Simulation summary

Compound & Space group & Case & Functional & Remark & Result & measured \\
\hline
Hf$_2$TeSe & Pmc2$_1$ & - & MACE-MPA-0 (machine-learned potential) & doubtful: it relaxed to a cell whose proportions differ from the given one's by over 8% & polycrystalline shear modulus in the Voigt-Reuss-Hill approximation 36.20 GPa; Hill-averaged Young's modulus 96.02 GPa; highest phonon frequency at q = 0 for the cell used in the calculation 166.5 cm-1; ν$_H$ 0.326; speed of sound (longitudinal, polycrystalline) 3.634 km s⁻¹; transverse sound velocity v$_t$ of the polycrystalline aggregate 1.846 km s⁻¹ & - \\
AgYCaS$_3$ & C2/m & - & GGA-PBEsol & - & polycrystalline shear modulus in the Voigt-Reuss-Hill approximation 30.65 GPa; Hill-averaged Young's modulus 79.87 GPa; ν$_H$ 0.303; speed of sound (longitudinal, polycrystalline) 4.996 km s⁻¹; transverse sound velocity v$_t$ of the polycrystalline aggregate 2.656 km s⁻¹ & - \\
RuVNbC & P$\bar{3}$m1 & - & MACE-MPA-0 (machine-learned potential) & - & polycrystalline shear modulus in the Voigt-Reuss-Hill approximation 72.04 GPa; Hill-averaged Young's modulus 195.2 GPa; C11 336.7 GPa; C12 160.8 GPa; C13 158.3 GPa; C33 385.8 GPa & - \\
Al$_3$Ir$_2$Lu & P6/mmm & - & MACE-MPA-0 (machine-learned potential) & - & polycrystalline shear modulus in the Voigt-Reuss-Hill approximation 63.87 GPa; Hill-averaged Young's modulus 165.8 GPa; C11 206.4 GPa; C12 93.22 GPa; C13 91.90 GPa; C33 276.6 GPa & - \\
CO$_2$ & P4$_2$/mnm & - & rev-vdW-DF2 & - & polycrystalline shear modulus in the Voigt-Reuss-Hill approximation 3.76 GPa; Hill-averaged Young's modulus 9.82 GPa; C11 9.00 GPa; C12 7.57 GPa; C13 7.75 GPa & CO2 (solid, Pa-3): Young's modulus 13.12 GPa (80 K) \\
MoPtZn & P4mm & - & PET-OMAD-S (machine-learned potential) & - & polycrystalline shear modulus in the Voigt-Reuss-Hill approximation 86.69 GPa; Hill-averaged Young's modulus 225.4 GPa; C11 381.1 GPa; C12 100.6 GPa; C13 140.3 GPa; C33 214.7 GPa & - \\
Hg$_2$CdMgTe$_4$ & P$\bar{4}$2m & - & GGA-PBEsol & - & polycrystalline shear modulus in the Voigt-Reuss-Hill approximation 13.30 GPa; Hill-averaged Young's modulus 35.92 GPa; highest phonon frequency at q = 0 for the cell used in the calculation 244.0 cm-1; ΔE$_{mix}$ vs. P$\bar{4}$3m MgCd$_3$Te$_4$ and P$\bar{4}$3m MgHg$_3$Te$_4$ 1.603 meV atom⁻¹; ν$_H$ 0.351; speed of sound (longitudinal, polycrystalline) 3.011 km s⁻¹ & - \\
Au$_4$Al$_3$Ca & P4/mmm & - & PET-MAD-S 1.6 (machine-learned potential) & - & polycrystalline shear modulus in the Voigt-Reuss-Hill approximation 20.30 GPa; Hill-averaged Young's modulus 56.90 GPa; C11 135.2 GPa; C12 72.64 GPa; C13 79.21 GPa; C33 136.2 GPa & - \\
α-B & - & at 2.5 GPa & PET-OMAD-S (machine-learned potential) & - & polycrystalline shear modulus in the Voigt-Reuss-Hill approximation 214.7 GPa; Hill-averaged Young's modulus 476.1 GPa; C11 463.9 GPa; C12 64.36 GPa; C13 48.78 GPa; C33 582.2 GPa & B (phase not stated) at ambient pressure: shear modulus 180 GPa (vapour-deposited filament with thin tungsten boride core, amorphous to extremely fine-grained), Young's modulus 420 GPa (representative value) \\
VNi & P21/m & - & SevenNet-l3i5 (machine-learned potential) & - & polycrystalline shear modulus in the Voigt-Reuss-Hill approximation 51.64 GPa; Hill-averaged Young's modulus 142.9 GPa; ν$_H$ 0.384; speed of sound (longitudinal, polycrystalline) 5.946 km s⁻¹; transverse sound velocity v$_t$ of the polycrystalline aggregate 2.584 km s⁻¹; Θ$_D$ (elastic) 382.0 K & - \\
VPdIr2Pt2 & Cm & 2 + 2 superlattice & MACE-MPA-0 (machine-learned potential) & - & polycrystalline shear modulus in the Voigt-Reuss-Hill approximation 111.2 GPa; Hill-averaged Young's modulus 292.4 GPa; ν$_H$ 0.315; speed of sound (longitudinal, polycrystalline) 4.843 km s⁻¹; transverse sound velocity v$_t$ of the polycrystalline aggregate 2.517 km s⁻¹; Θ$_D$ (elastic) 342.4 K & - \\
Tl$_2$SCl$_6$ & Fm$\bar{3}$m & - & PET-OMAD-S (machine-learned potential) & - & polycrystalline shear modulus in the Voigt-Reuss-Hill approximation 9.30 GPa; Hill-averaged Young's modulus 24.09 GPa; C11 28.79 GPa; C12 15.10 GPa; C44 11.41 GPa; ν$_H$ 0.296 & - \\
Mo3NP & Cmcm & - & MACE-MPA-0 (machine-learned potential) & doubtful: the cell is unstable against strain in DFT & polycrystalline shear modulus in the Voigt-Reuss-Hill approximation 74.88 GPa; Hill-averaged Young's modulus 205.0 GPa; ν$_H$ 0.369; speed of sound (longitudinal, polycrystalline) 6.376 km s⁻¹; transverse sound velocity v$_t$ of the polycrystalline aggregate 2.907 km s⁻¹; Θ$_D$ (elastic) 420.6 K & - \\
SnPdAg$_2$ & P4/mmm & - & PET-OMAD-S (machine-learned potential) & - & polycrystalline shear modulus in the Voigt-Reuss-Hill approximation 15.82 GPa; Hill-averaged Young's modulus 45.38 GPa; highest phonon frequency at q = 0 for the cell used in the calculation 178.0 cm-1; ν$_H$ 0.434 & - \\
HfPt2S3Se3 & P3m1 & - & rVV10 & - & polycrystalline shear modulus in the Voigt-Reuss-Hill approximation 30.46 GPa; Hill-averaged Young's modulus 75.09 GPa; C11 152.3 GPa; C12 40.88 GPa; C13 22.79 GPa & - \\
Zr2TiAl3 & P63/mmc & - & PET-MAD-S 1.6 (machine-learned potential) & - & polycrystalline shear modulus in the Voigt-Reuss-Hill approximation 68.84 GPa; Hill-averaged Young's modulus 168.6 GPa; C11 190.0 GPa; C12 44.42 GPa; C13 67.50 GPa; C33 180.8 GPa & - \\